We ran optB88-vdW on AsIrZr [P4/nmm] (remark: doubtful: it includes the strain energy of another functional's geometry) and found that its ΔE relative to the F4̄3m configuration is 392.5 meV per atom.